DFT results

r²SCAN predicts that Nb6SnSb (#38) has an unscreened free-carrier plasma energy ħω_p of 2.94 eV, a smallest principal Drude plasma energy ħω_p of 2.37 eV, a ħω of the lowest plasmon of 19.63 eV, a solar absorptivity of the opaque material of 41 %, a VLT (10 nm film) of 19 % and a spectral width of the hyperbolic regime of 0.00 eV.

r²SCAN gives La2Mg4RhAg (#38) an unscreened free-carrier plasma energy ħω_p of 3.00 eV, a smallest principal Drude plasma energy ħω_p of 2.14 eV, a ħω of the lowest plasmon of 10.99 eV, a negative of the ratio of the real to the imaginary part of the permittivity at 633 nm of 0.30, a solar absorptivity of the opaque material of 39 % and a VLT (10 nm film) of 26 %.